Calculated properties

Ca4P2O (I4/mmm) / DFT (PBE) / cell volume 306.2 Å³ / number of atoms in the cell 14
GaCuPt$_{2}$ (#69) / PET-OMAD-S (machine-learned potential) / cell volume (16 atoms) 219.9 Å³
Ga$_{3}$AuSc$_{3}$Ge$_{2}$ (#189) / DFT (PBEsol) / cell volume (9 atoms) 158.9 Å³
Fe$_{3}$Ba$_{4}$O$_{10}$ (#139) / r²SCAN+U / cell volume 459.3 Å³ / number of formula units Z 2
Pb$_{4}$Se$_{2}$STe (#65) / DFT (PBEsol) / cell volume (16 atoms) 462.0 Å³
Sn$_{2}$AuIrZr$_{2}$ (#160) / r²SCAN+D3(BJ)-ATM / cell volume (hexagonal axes, Z = 3) 392.4 Å³ / volume per atom 21.80 Å³
WNb$_{4}$ (#87) / r²SCAN+SOC / cell volume (10 atoms) 175.2 Å³
GaAs (P63/mmc) / DFT (PBEsol) / cell volume 76.96 Å³ / number of atoms in the cell 4
MgZr2Ta (Pmmm) / DFT (r2SCAN) / cell volume 85.80 Å³ / number of formula units Z 1
Sm3SbO7 (Cmcm) / DFT (r2SCAN) / cell volume (44 atoms) 617.8 Å³ / volume per atom 14.04 Å³
inverse perovskite Sr$_{3}$GeO (#62) / DFT (PBEsol) / cell volume (Z = 4) 504.4 Å³
Sn2GeSi3N8 (Pm) / PET-OMat-S (machine-learned potential) / cell volume 179.4 Å³ / number of atoms in the cell 14
La2RuCuSb4 (P-4m2) / MACE-MPA-0 (machine-learned potential) / cell volume (Z = 1) 203.1 Å³
ZnY$_{2}$N$_{2}$S (#194) / DFT (r2SCAN) / cell volume (Z = 2) 217.8 Å³
BeMgTeS (#156) / hybrid DFT (HSE06) / cell volume 91.20 Å³ / number of formula units Z 1
Al$_{3}$TlInSb$_{5}$ (#44) / DFT (r2SCAN) / cell volume 639.4 Å³ / number of atoms in the cell 20 / volume per atom 31.97 Å³